{"compound": "Ti2CdAu", "space_group": "P21/m", "system": "2 + 2 superlattice", "method": "r2SCAN", "mean bond length at the Au site for 14-fold coordination [Å]": 3.025, "mean bond length at the Cd site for 14-fold coordination [Å]": 3.049}